Simulation summary

| formula | symmetry | functional | result |
|---|---|---|---|
| Ni₁₂IrCu₃ | #123 | r2SCAN meta-GGA | unit cell volume (16 atoms) 175.0 Å³; volume per atom 10.94 Å³ |
| MoCo2Ni | Fmmm | r²SCAN+rVV10 | volume of the conventional unit cell 180.3 Å³; number of formula units Z 4; volume per atom 11.27 Å³ |
| In₄AsSb₃ | #160 | DFT-LDA | cell volume (hexagonal axes) 1546 Å³; number of atoms in the cell 48 |
| Ba₆Sr₈Ni | #148 | MACE-MPA-0 (machine-learned potential) | cell volume V (hexagonal axes, 45 atoms) 2451 Å³ |